KNaTa2O6 (R3, rhombohedral); r²SCAN; unit-cell volume (hexagonal axes) 420.6 Å³; number of formula units Z 3
ScGa2AlN4 (P-42m); PET-OMat-S (machine-learned potential); unit-cell volume 97.62 Å³; number of formula units Z 1
IrAsO5 (P21212, orthorhombic); r2SCAN+rVV10; unit-cell volume 573.4 Å³; number of formula units Z 8
BiGaO3 (Pcca); r²SCAN; unit-cell volume (Z = 4) 279.2 Å³
delafossite CuInO2 (R-3m); r2SCAN+rVV10; unit-cell volume (hexagonal axes, Z = 3) 162.4 Å³; volume per atom 13.53 Å³
SrCaTe2 (R3m, rhombohedral); optB88-vdW; unit-cell volume (hexagonal axes) 423.4 Å³; number of formula units Z 3; volume per atom 35.28 Å³
ScCu2YO4 (P-3m1); LDA; unit-cell volume (8 atoms) 107.8 Å³
NaBiTe2 (P4/mmm); MACE-MPA-0 (machine-learned potential); unit-cell volume (Z = 1) 129.0 Å³